PBEsol+DMFT gives Al4Ti2Hf (I4/mmm) a Sommerfeld constant of 14.161 mJ/(mol K²).

r²SCAN gives Ag (Fm-3m) a S_vib at 50 K of 6.6 J/(mol K), a S_vib at 100 K of 18.2 J/(mol K), a S_vib at 200 K of 33.7 J/(mol K), a S_vib at 298 K of 43.3 J/(mol K), a S_vib at 600 K of 60.5 J/(mol K) and a S_vib at 1000 K of 73.2 J/(mol K). Measurements on it find a standard entropy of 42.55 J/(mol K) (native silver, 298 K).